Crystal  Symmetry  Functional  Remark  Formation enthalpy [eV atom⁻¹]  experimental value
Pd5Zn4Al  P4/mmm  optB88-vdW  doubtful: it includes the strain energy of another functional's geometry  -0.60  -
Sc₃PbS (scandium lead sulfide)  Pnma, orthorhombic  r²SCAN  -  -1.11  -
C30H18N6  P-1  r2SCAN+rVV10  -  0.12  -
Cd4TeSeS2  I-42m  HSE06  -  -0.70  -
sillenite-type bismuth silicon oxide  -  HSEsol  -  -1.36  -
Mo1 S1 Se1  Cm, monoclinic  r2SCAN+rVV10  -  -0.91  -
ZrPdPt₄ intermetallic  C2/m, monoclinic  r²SCAN  -  -0.68  -
Mg₄In₄Al intermetallic  Cm, monoclinic  PET-OMAD-S (machine-learned potential)  -  -0.04  -
MoS₂ (moly disulfide)  P6₃/mmc, hexagonal  LDA  -  -1.02  formation enthalpy = -271.8 kJ/mol, or -0.939 eV/atom (molybdenite, 298.15 K)
Y₆InSi₂ (yttrium indium silicide)  Immm, orthorhombic  r²SCAN  -  -0.62  -
Al2 As3 Ga2 P1  Pmm2, orthorhombic  r²SCAN  -  -0.56  -
Al2 Ca1 Ge1 O6  C2/c, monoclinic  r²SCAN  -  -2.87  -